Computed values

Formula & Space group & Method & Result \\
\hline
Zn2Ir4HfMg & P4/mmm, no. 123 & DFT-r2SCAN & average atomic basin volume of magnesium from Bader analysis 4.7 Å³; average atomic basin volume of hafnium from Bader analysis 11.1 Å³; average atomic basin volume of iridium from Bader analysis 20.3 Å³; average atomic basin volume of zinc from Bader analysis 10.4 Å³ \\
BiBa2TlS5 & Cmc21, no. 36 & r²SCAN+rVV10 & average atomic basin volume of thallium from Bader analysis 22.8 Å³; average atomic basin volume of barium from Bader analysis 26.1 Å³; average atomic basin volume of bismuth from Bader analysis 22.3 Å³; average atomic basin volume of sulfur from Bader analysis 29.7 Å³ \\
In13Bi3 & Amm2 & DFT-r2SCAN & average atomic basin volume of indium from Bader analysis 26.8 Å³; average atomic basin volume of bismuth from Bader analysis 32.4 Å³ \\
Li2CeBr6 & P-31m & r²SCAN+rVV10 & average atomic basin volume of lithium from Bader analysis 3.9 Å³; average atomic basin volume of cerium from Bader analysis 18.5 Å³; average atomic basin volume of bromine from Bader analysis 37.9 Å³ \\